CuTa5 [No. 12] by r2SCAN → V/N 17 Å^3/atom